First-principles data

| crystal | system | method | remark | formation energy in charge state 0 [eV] |
|---|---|---|---|---|
| a-LaSiO (atomic ratio La:Si:O = 18.2:18.2:63.6) | F interstitial (Fᵢ), site average at E_F = E_v, μ from the F₂ molecule | HSE06 | this method failed its lab check; a learned potential made the glass; the carrier often lies away from the defect | -1.60 |